Calculated properties

With r2SCAN, we obtain for Pu4LuCo3 in I4/mcm (remark: doubtful) a unit-cell volume of 661.3 Å³, a number of atoms in the cell of 32 and a volume per atom of 20.67 Å³.

Calculations on caesium tribromide in R-3m, no. 166 with HSE06 yield a conventional cell volume (hexagonal axes) of 482.1 Å³ and a number of atoms in the cell of 12.

Calculations on β-Li2SO4 in P21/c with MACE-MPA-0 (machine-learned potential) yield a volume of the unit cell (28 atoms) of 348.3 Å³.

With PBEsol, we obtain for Sr3RuFe2O9 in P-3m1 a unit cell volume of 170.6 Å³ and a number of formula units Z of 1.

With rev-vdW-DF2, we obtain for zincblende indium monophosphide in F-43m, no. 216 a unit cell volume of 208.3 Å³ and a number of formula units Z of 4.

Calculations on LiNbO3-type lithium metatantalate with PBEsol yield a volume of the unit cell (hexagonal axes) of 313.3 Å³ and a number of atoms in the cell of 30.

With r2SCAN, we obtain for GeNO₂Y in Imma, no. 74 a cell volume V (20 atoms) of 214.7 Å³.

Calculations on diamond (carbon) with r2SCAN yield a volume of the conventional unit cell of 45.24 Å³ and a number of atoms in the cell of 8.

Calculations on HfNi2N in Cmcm with r2SCAN yield a cell volume V (Z = 4) of 181.1 Å³.

With r2SCAN, we obtain for Br₄CaCl₄Sr₃ in Cm, no. 8 a cell volume of 761.8 Å³, a number of atoms in the cell of 24 and a volume per atom of 31.74 Å³.

With WC, we obtain for AgCdCuY in F-43m, no. 216 a unit cell volume (16 atoms) of 302.7 Å³.

Calculations on LaNaO₂ in R-3m, no. 166 with PBEsol yield a unit-cell volume (hexagonal axes, Z = 3) of 237.7 Å³.

Calculations on FeHfMgSc in P4mm, no. 99 with PET-OMat-S (machine-learned potential) yield a cell volume V (4 atoms) of 77.48 Å³.

With r2SCAN+U, we obtain for Li₂O₃V in C2/m, no. 12 a volume of the unit cell (24 atoms) of 205.7 Å³ and a volume per atom of 8.570 Å³.

Calculations on CuRh₃Ti₂ in P-3m1, no. 164 with r2SCAN yield a cell volume V of 167.0 Å³ and a number of atoms in the cell of 12.

Calculations on BaLa₄O₉Sr₂ in R3, no. 146 with r2SCAN yield a unit cell volume (hexagonal axes, 48 atoms) of 907.8 Å³.

Calculations on In₃La₂ in P4/mbm, no. 127 with r2SCAN yield a volume of the conventional unit cell (10 atoms) of 303.2 Å³ and a volume per atom of 30.32 Å³.

Calculations on B₄Fe₅Zr₂ in Fmmm, no. 69 with r2SCAN yield a volume of the unit cell of 484.4 Å³, a number of atoms in the cell of 44 and a volume per atom of 11.01 Å³.

With r2SCAN+rVV10, we obtain for MoVS3Se in Pm a conventional cell volume of 108.6 Å³ and a number of formula units Z of 1.

With PET-OMat-S (machine-learned potential), we obtain for Co₂Cu₂GaInTi₂ in P-4m2, no. 115 a volume of the unit cell of 110.3 Å³ and a number of atoms in the cell of 8.

Calculations on Bi₂MgO₆ in C2/m, no. 12 with HSE06 yield a volume of the conventional unit cell of 244.7 Å³, a number of atoms in the cell of 18 and a volume per atom of 13.59 Å³.

Calculations on CoIr₈Rh₂ in C2/m, no. 12 with PET-OMat-S (machine-learned potential) yield a conventional cell volume (Z = 2) of 310.2 Å³.

With r2SCAN, we obtain for Pt₅Sn in P-1, no. 2 a cell volume of 95.82 Å³, a number of atoms in the cell of 6 and a volume per atom of 15.97 Å³.

With PBEsol+D3(BJ), we obtain for γ-elemental nitrogen a conventional cell volume of 82.13 Å³, a number of atoms in the cell of 4 and a volume per atom of 20.53 Å³.